First-principles data

DFT-PBE gives PdFePtNi [Pmmm, orthorhombic] a unit cell volume (4 atoms) of 54.54 Å³. r²SCAN+rVV10 predicts that Cu3SbSe4 [I-42m, tetragonal] has a cell volume of 356.8 Å³, a number of atoms in the cell of 16 and a volume per atom of 22.30 Å³. HISS gives CaMg2La [Fm-3m] a cell volume V (Z = 4) of 510.6 Å³. MACE-MPA-0 (machine-learned potential) gives ZnAs4 [P2_1/c, monoclinic] a volume of the unit cell (10 atoms) of 223.7 Å³. DFT-HSE06 predicts that Mg5CdPt4Au2 [I4/mmm, tetragonal] has a cell volume V of 395.4 Å³ and a number of formula units Z of 2. rev-vdW-DF2 gives NbSnS2Se2 [Cm, monoclinic] a unit cell volume of 286.2 Å³, a number of atoms in the cell of 12 and a volume per atom of 23.85 Å³. HSEsol predicts that LiBeGa4SbAs4 [I-4, tetragonal] has a unit cell volume (22 atoms) of 457.4 Å³. HSE12s gives L10 MnPd [P4/mmm] a cell volume (Z = 1) of 31.79 Å³ and a volume per atom of 15.89 Å³.